With r2SCAN+U+rVV10, we obtain for KTlNiCl$_{6}$ in P-31c, No. 163 a μ_Ni of 1.69 Bohr magnetons and a μ_Cl of 0.04 Bohr magnetons. With r2SCAN+rVV10, we obtain for Tl2Mn2SbSe6 in C2/m a μ_Mn of 3.83 Bohr magnetons.